Computed values

| Crystal | Symmetry | Theory | Result |
|---|---|---|---|
| Ba$_2$AuAs | Fm$\bar{3}$m, no. 225 | PET-OMat-S (machine-learned potential) | unit-cell volume 524.7 Å³; number of atoms in the cell 16 |
| Sr3SnS4 | Pm-3m | DFT-r2SCAN | cell volume (8 atoms) 215.0 Å³ |
| CdGa$_2$Se$_4$ | P$\bar{4}$2m, no. 111 | DFT-r2SCAN | unit-cell volume (Z = 1) 182.4 Å³; volume per atom 26.06 Å³ |
| antiperovskite Sr$_3$SnO | - | DFT-PBEsol | cell volume 132.7 Å³; number of formula units Z 1; volume per atom 26.54 Å³ |